Simulation summary

With r²SCAN, we obtain for chalcopyrite TlCuS2 (space group I-42d) a rms displacement along one axis at 0 K (Tl) of 0.039 Å, a rms displacement along one axis at 0 K (Cu) of 0.053 Å and a rms displacement along one axis at 0 K (S) of 0.052 Å.
Calculations on LiPd<sub>2</sub>Sn (space group #225) with HSE yield a formation energy of -0.80 eV per atom.
With r²SCAN, we obtain for the (0 0 1) facet of Ca<sub>4</sub>O<sub>9</sub>Ta<sub>2</sub> (space group #14) (terminated by a half layer of Ca, with O beneath, from the bulk band edges) a surface electron affinity of -0.19 eV.
With r²SCAN+DMFT at 600 K with a fixed double counting, we obtain for Co<sub>2</sub>InY (space group #51) a magnetic ions' share of the states at the poorer edge of the gap by DMFT, taken as 0 if there is no gap or a wide band sets it of 0.00 %.
Calculations on B2 LaMg with r²SCAN yield a formation energy of -0.12 eV per atom. Experiment gives it a formation enthalpy of -24.3 kJ/mol, or -0.126 eV/atom (β-brass type, 292 K).
Calculations on CoO<sub>5</sub>Sn<sub>2</sub> (space group #63) with r²SCAN+U yield a distance to the next valence band of its spin of 0.00 eV.
With r²SCAN+rVV10, we obtain for Au<sub>3</sub>FrS<sub>2</sub> (space group #164) an energy above hull of 0.0 meV/atom, a density of 8.53 g/cm³ and a formation energy with spin-orbit coupling of -0.483 eV/atom.
With r²SCAN+rVV10 shifted to the HSE06 gap, we obtain for S<sub>4</sub>SnSr<sub>3</sub> (space group #139) a refractive index at 589 nm (across c) of 3.17 and a refractive index at 589 nm (along c) of 2.60.
Calculations on NaCl-type scandium monosulphide (uniaxial [001] strain of -1.5%) with LAK yield a density of states within about 0.2 eV of the Fermi level of 0.525 states/eV per atom, a mean Fermi velocity of 7.372 10⁵ m/s, an energy relative to the unstrained cell of 3.940 meV/atom and a uniaxial stress, positive in tension of -3.983 GPa.
Calculations on Pt<sub>3</sub>Rh<sub>4</sub>Se<sub>13</sub> (space group #143) with r²SCAN+rVV10 yield a volume of 19.9 Å³ per atom.
With HSE, we obtain for Mg<sub>2</sub>MnSe<sub>3</sub> (space group #44) a calculated least direct gap of 3.40 eV.
With PET-OMAD-S (machine-learned potential), we obtain for CaCuZn (space group #74) a lowest optical phonon at the zone centre (negative if imaginary) of 90.95 cm⁻¹.
Calculations on Pt(111) on a Zr-terminated SrZrO<sub>3</sub>(010) substrate with r²SCAN+rVV10 (remark: this method failed a lab check: a work of adhesion's change between two substrates) yield a work of separation of 1.42 J/m², a work of adhesion (at most twice the metal's surface energy) of 1.42 J/m² and a contact angle of 109 degrees.
Calculations on the (110) surface of Sc2RhZn (space group Fm-3m) (11.5 Å film) with WC (remark: doubtful: it includes the strain energy of another functional's geometry) yield a surface energy of 1.48 J/m².
Calculations on amorphous Si73Mg27 oxynitride with 69% N with r²SCAN+rVV10 (remark: a learned potential made the glass) yield a density of 2.919 g/cm³, a Young's modulus of 182.926 GPa, a mean coordination of the cations of 4.229, a mean bond length of 1.841 Å and a formation energy of -1.642 eV/atom.
With r²SCAN+rVV10, we obtain for the 119Sn Mössbauer spectrum of GaSnCl3 (space group R-3) an isomer shift against CaSnO3 or SnO2 (Sn) of 3.77 mm/s, a quadrupole splitting (Sn) of 1.16 mm/s, a field gradient Vzz (Sn) of -14.0 ×10²¹ V/m² and a field gradient's asymmetry (Sn) of 0.00.